Simulation summary

r2SCAN+rVV10 gives MgMnSb2S4Br2 [C2/m] a unit-cell volume (20 atoms) of 460.4 Å³.
r2SCAN+D3(BJ)-ATM gives CaInO2I [C2/m] a volume of the unit cell of 408.4 Å³, a number of atoms in the cell of 20 and a volume per atom of 20.42 Å³.
r2SCAN+D3(BJ) gives ScHO2 [No. 194] a unit cell volume (8 atoms) of 79.97 Å³.
AM05 gives Sn2LiI5 [No. 5] a conventional cell volume (Z = 2) of 639.5 Å³.
PET-OMat-S (machine-learned potential) predicts that Hg2SSe [No. 166] has a conventional cell volume (hexagonal axes) of 277.0 Å³ and a number of formula units Z of 3.
r2SCAN meta-GGA gives Sc5Sn4 [Pnma] a volume of the conventional unit cell (Z = 4) of 854.3 Å³ and a volume per atom of 23.73 Å³.
DFT (PBE) gives Zn2SSe [No. 115] a cell volume V of 87.23 Å³ and a number of formula units Z of 1.
HSE06 hybrid DFT gives YIn3Sb2Te6 [No. 8] a conventional cell volume of 822.6 Å³ and a number of formula units Z of 2.